We ran PBE0 on CaNb2O4 in Pbcm and found that its volume of the unit cell (Z = 4) is 348.3 Å³.

We ran vdW-DF-cx on Cu2ZnBr4 in #121 and found that its cell volume V (Z = 2) is 349.9 Å³ and its volume per atom is 24.99 Å³.

When Al2NP in #31 is calculated with PET-OMAD-S (machine-learned potential), the unit cell volume is 116.5 Å³ and the number of atoms in the cell is 8.

We ran r2SCAN on BaCaO2 in #62 and found that its unit cell volume (16 atoms) is 281.6 Å³ and its volume per atom is 17.60 Å³.

We ran r2SCAN on Pd14InGa in #123 and found that its conventional cell volume is 241.6 Å³ and its number of formula units Z is 1.

We ran r²SCAN+U on MgV4O8 in C2 and found that its unit cell volume (Z = 2) is 290.9 Å³.

We ran r2SCAN on NdMg2Rh in #63 and found that its conventional cell volume is 357.1 Å³ and its number of atoms in the cell is 16.

When La4CoInSn in #63 is calculated with r2SCAN, the volume of the conventional unit cell is 891.8 Å³ and the number of atoms in the cell is 28.

When La2InTe in #123 is calculated with PET-OMat-S (machine-learned potential), the unit cell volume is 139.6 Å³ and the number of atoms in the cell is 4.

When Zn4Sb2S in #139 is calculated with r²SCAN+SOC, the unit cell volume is 313.7 Å³ and the number of atoms in the cell is 14.

When dhcp palladium is calculated with TPSS, the cell volume V is 59.66 Å³, the number of atoms in the cell is 4 and the volume per atom is 14.91 Å³.

When Ga2Al2N3As in #35 is calculated with MACE-MPA-0 (machine-learned potential), the unit cell volume is 217.3 Å³, the number of formula units Z is 2 and the volume per atom is 13.58 Å³.